Calculations on (010)-oriented TiGe2 contact on (001)-oriented germanium, with gallium substituted for germanium at the interface (1.24×10¹⁴ per cm²) with HSE06 (remark: the contact is strongly strained; an idealized interface; the same calculation in r2SCAN failed its lab check) yield an E(Ge site, interior of Ge) − E(main interface site) of 0.57 eV, a relative energy (Ge site in the 3rd Ge atomic layer vs. main interface site) of 0.23 eV, an E(Ge site, 2nd atomic layer of Ge) − E(main interface site) of 0.00 eV, a dopant energy on the Ge lattice site in the second TiGe2 atomic layer from the interface, relative to the primary interface site of 0.01 eV and an energy for Ge-site substitution in the TiGe2 interior with respect to the main interfacial site of 0.15 eV.
Calculations on (0001)-oriented Ti5Si3 contact on (111)-oriented silicon, with arsenic substituted for silicon at the interface (1.95×10¹⁴ per cm²) with r2SCAN (remark: another sort of site lies lower; the contact is strongly strained; an idealized interface; this method failed its lab check) yield a dopant energy on the Si lattice site in the second Ti5Si3 atomic layer from the interface, relative to the primary interface site of 0.00 eV, a solute energy measured from the principal interface site (substitutional for Si, third Ti5Si3 atomic plane) of 0.24 eV, a relative energy of the interface interstitial (main interface site as zero) of -0.50 eV, an interstitial energy in the Ti5Si3 interior with respect to the main interface site of -1.19 eV and an energy for Si-site substitution in the Ti5Si3 interior with respect to the main interfacial site of 0.19 eV.